First-principles data

CoAu2Cu [C2/m]
functional: DFT-PBEsol
volume of the unit cell (8 atoms): 116.1 Å³

MnIrF6 [R-3]
functional: DFT-r2SCAN
volume of the unit cell (hexagonal axes): 299.3 Å³
number of atoms in the cell: 24